{"formula": "La₄Br₅Cl", "sg": "C2/m, monoclinic", "xc": "r²SCAN+rVV10", "average Bader volume of La [Å^3]": 25.4, "average Bader volume of Br [Å^3]": 36.5, "average Bader volume of Cl [Å^3]": 22.9}
{"formula": "PdAg₂Cs₃Cl₉", "sg": "P-3m1, trigonal", "xc": "r²SCAN+rVV10", "average Bader volume of Cs [Å^3]": 34.3, "average Bader volume of Ag [Å^3]": 16.6, "average Bader volume of Pd [Å^3]": 13.9, "average Bader volume of Cl [Å^3]": 26.9}